First-principles data

According to r2SCAN+rVV10, Hg3TaW2S6 (space group #26) has a magnetic moment per formula unit of 0.00 μB.
At the r2SCAN+U+rVV10 level, Cu2PdO3 (space group Cccm) shows a total spin moment per formula unit of 0.00 μB.
At the HLE17 level, SrVO3 (space group P21/m) shows a magnetic moment per formula unit of 1.0 μB.
According to r2SCAN+rVV10, InNbO3 (space group #29) has a total magnetic moment of 0.00 μB/formula unit.